Calculations on C2H14F4O5TeZr [P-1] with HSE06+D3(BJ) yield a conventional cell volume (54 atoms) of 534.9 Å³.